DFT results

Task: estimate the r2SCAN+rVV10 result for BN:H glass (46 at.% B, 27 at.% N and 27 at.% H, ρ = 2.744 g/cm³) (remark: a learned potential made the glass; the glass is under strong stress).
Answer: harmonic heat capacity (100 K) 0.105 J/(g K), harmonic heat capacity (150 K) 0.268 J/(g K), harmonic heat capacity (200 K) 0.468 J/(g K), harmonic heat capacity (250 K) 0.681 J/(g K), harmonic heat capacity (300 K) 0.891 J/(g K) and harmonic heat capacity (400 K) 1.26 J/(g K)

Task: estimate the r2SCAN+rVV10 result for Al26.8Pb10.3Si4.1O58.8 glass (remark: a learned potential made the glass).
Answer: harmonic heat capacity (500 K) 0.541 J/(g K) and harmonic heat capacity (600 K) 0.566 J/(g K)